When MgIr2O6 (P42/mnm) is calculated with DFT-r2SCAN, the volume of the unit cell (Z = 2) is 189.7 Å³.

When tetragonal BaSr2Mg2 (#127) is calculated with DFT-r2SCAN, the unit cell volume is 411.7 Å³, the number of formula units Z is 2 and the volume per atom is 41.17 Å³.

When tetragonal Na2Li2BaTe3 (#99) is calculated with HSEsol, the unit-cell volume is 229.5 Å³ and the number of atoms in the cell is 8.

When triclinic ordered V2Al0.5Ga2.5 (#1) is calculated with PET-MAD-S 1.6 (machine-learned potential), the cell volume (10 atoms) is 142.5 Å³.